Computed values

DFT (r2SCAN) predicts that Ba$_4$LaIn$_5$ [P4/mmm, No. 123] has an energy above hull of 53 meV/atom, a cohesive energy of 2.95 eV/atom, a states at Fermi level of 0.57 per eV per atom, an unenhanced Sommerfeld coefficient of 13.4 mJ/(mol K²) and a density of 5.63 g/cm³.